DFT results

DFT-r2SCAN run on MnFeRh6 (space group P4/mmm) finished: unit cell volume = 108.7 Å³, number of formula units Z = 1
r2SCAN+SOC run on AlIrZn₂ (space group I4̄m2) finished: unit cell volume = 109.9 Å³, number of formula units Z = 2, volume per atom = 13.73 Å³
r2SCAN+rVV10 run on Sr4GeTe2 (space group I-42d) finished: unit cell volume (28 atoms) = 948.9 Å³
r2SCAN+rVV10 run on Ge₂As (space group R3̄m) finished: unit cell volume (hexagonal axes, Z = 6) = 414.5 Å³, volume per atom = 23.03 Å³
DFT-PBEsol run on MgNiPtZn (space group F4̄3m) finished: unit cell volume (Z = 4) = 216.7 Å³, volume per atom = 13.54 Å³
DFT-PBEsol run on Hf₂Ir₂Zn (space group P4/mbm) finished: unit cell volume (Z = 2) = 176.0 Å³
SevenNet-l3i5 (machine-learned potential) run on Pb₃SSeTe (space group P3m1) finished: unit cell volume (6 atoms) = 184.4 Å³
r2SCAN+D3(BJ) run on Ta₂ZnBr₆ (space group C2/m) finished: unit cell volume = 435.9 Å³, number of atoms in the cell = 18, volume per atom = 24.22 Å³
DFT-PBE run on FeBeB₄ (space group F4̄3m) finished: unit cell volume (24 atoms) = 155.3 Å³, volume per atom = 6.470 Å³
DFT-r2SCAN run on Ru₂FeTa (space group Fm3̄m) finished: unit cell volume = 232.4 Å³, number of formula units Z = 4
DFT-r2SCAN run on TiCu3 (space group Pm-3m) finished: unit cell volume (Z = 1) = 52.36 Å³, volume per atom = 13.09 Å³
PET-OMat-S (machine-learned potential) run on Ag2InGaTe4 (space group I-42m) finished: unit cell volume = 533.9 Å³, number of formula units Z = 2